{"formula": "orthorhombic LaCuAg₃Si₂", "sg": "No. 38", "xc": "DFT (PBEsol)", "cell volume V (Z = 2) [Å³]": 247.1, "volume per atom [Å³]": 17.65}
{"formula": "monoclinic RbK₂Cu₃Cl₆", "sg": "No. 12", "xc": "PET-MAD-S 1.6 (machine-learned potential)", "unit cell volume (24 atoms) [Å³]": 877.4}
{"formula": "tau-boride Ni₂₁B₆Sb₂", "xc": "DFT (PBE)", "volume of the conventional unit cell [Å³]": 1181, "number of atoms in the cell": 116}
{"formula": "tetragonal BaCa₂Te₃", "sg": "No. 139", "xc": "r2SCAN+rVV10", "conventional cell volume (Z = 2) [Å³]": 433.1}
{"formula": "trigonal Ti₂SnO₆", "sg": "No. 162", "xc": "DFT (PBEsol)", "unit-cell volume (9 atoms) [Å³]": 96.52}
{"formula": "orthorhombic SrTeO₄", "sg": "No. 60", "xc": "DFT (r2SCAN)", "unit cell volume [Å³]": 369.4, "number of formula units Z": 4}
{"formula": "trigonal Ga₃P₂Sb", "sg": "No. 156", "xc": "PET-OMAD-S (machine-learned potential)", "unit cell volume [Å³]": 136.0, "number of formula units Z": 1}
{"formula": "Zn2Ti2SnO8", "sg": "C2/m", "xc": "hybrid DFT (HSE06)", "unit cell volume (Z = 2) [Å³]": 302.8}
{"formula": "triclinic Cu₂InAlSe₃S", "sg": "No. 1", "xc": "r2SCAN+rVV10", "unit cell volume (8 atoms) [Å³]": 175.1}
{"formula": "GeS2", "sg": "I-42d", "xc": "DFT (r2SCAN)", "unit cell volume (Z = 4) [Å³]": 290.6}
{"formula": "C26H14Cl2N2O4", "sg": "P-1", "xc": "r2SCAN+rVV10", "cell volume V (Z = 1) [Å³]": 504.0}
{"formula": "hexagonal Ti₄ZnInO₂", "sg": "No. 187", "xc": "DFT (PBEsol)", "unit-cell volume [Å³]": 106.6, "number of formula units Z": 1}
{"formula": "Hg3USe2Cl6", "sg": "C2/m", "xc": "r2SCAN+rVV10", "unit cell volume [Å³]": 687.8, "number of formula units Z": 2}
{"formula": "hexagonal Zr₂GaC", "sg": "No. 194", "xc": "DFT (r2SCAN)", "unit-cell volume [Å³]": 136.1, "number of formula units Z": 2}
{"formula": "α-cristobalite SiO2", "sg": "P41212", "xc": "DFT (PBEsol)", "unit cell volume (12 atoms) [Å³]": 179.3}
{"formula": "tetragonal CsTlI₂", "sg": "No. 123", "xc": "DFT (PBE)", "cell volume (Z = 1) [Å³]": 179.1}
{"formula": "monoclinic Mg₂HgZnSeS₃", "sg": "No. 8", "xc": "DFT (PBEsol)", "conventional cell volume [Å³]": 369.7, "number of formula units Z": 2}
{"formula": "hexagonal RhZn₂Ga", "sg": "No. 194", "xc": "DFT (PBEsol)", "unit cell volume (Z = 2) [Å³]": 119.3}
{"formula": "monoclinic Cs₃AlO₃", "sg": "No. 12", "xc": "DFT (r2SCAN)", "volume of the unit cell (Z = 4) [Å³]": 638.7, "volume per atom [Å³]": 22.81}
{"formula": "tetragonal PbGe", "sg": "No. 119", "xc": "DFT (r2SCAN)", "conventional cell volume [Å³]": 102.5, "number of atoms in the cell": 4}
{"formula": "Sr2ScSbO6", "sg": "Fm-3m", "xc": "r2SCAN+rVV10", "unit cell volume [Å³]": 520.4, "number of atoms in the cell": 40}
{"formula": "vacancy-ordered double perovskite Cs₂SnCl₆", "xc": "CHGNet 0.3.0 (machine-learned potential)", "volume of the conventional unit cell (Z = 4) [Å³]": 1263}
{"formula": "tetragonal Mg₃HfIr₄", "sg": "No. 123", "xc": "DFT (r2SCAN)", "unit cell volume (8 atoms) [Å³]": 122.7}
{"formula": "rock salt BaO", "sg": "No. 225", "xc": "RPBE", "volume of the conventional unit cell (8 atoms) [Å³]": 179.4}
{"formula": "monoclinic BaRh₂Bi₂", "sg": "No. 11", "xc": "r2SCAN+rVV10", "unit cell volume (Z = 2) [Å³]": 247.0}
{"formula": "hexagonal LiYRh₄", "sg": "No. 186", "xc": "DFT (r2SCAN)", "unit cell volume (12 atoms) [Å³]": 196.9}
{"formula": "CaPtCd", "sg": "Pnma", "xc": "DFT (r2SCAN)", "conventional cell volume (12 atoms) [Å³]": 265.0}
{"formula": "NiCu2", "sg": "Cmcm", "xc": "DFT (PBEsol)", "cell volume (Z = 4) [Å³]": 131.5}
{"formula": "InAlAsSb", "sg": "Pm", "xc": "DFT (r2SCAN)", "unit cell volume [Å³]": 230.4, "number of formula units Z": 2}
{"formula": "orthorhombic MgAlInS₄", "sg": "No. 74", "xc": "PET-OMAD-S (machine-learned potential)", "unit cell volume [Å³]": 571.7, "number of formula units Z": 4}
{"formula": "orthorhombic Rb₈Na₄Bi₃As", "sg": "No. 44", "xc": "DFT (PBEsol)", "volume of the conventional unit cell (Z = 2) [Å³]": 1299}
{"formula": "tetragonal CoCuGa", "sg": "No. 99", "xc": "DFT (r2SCAN)", "cell volume V (Z = 4) [Å³]": 141.0}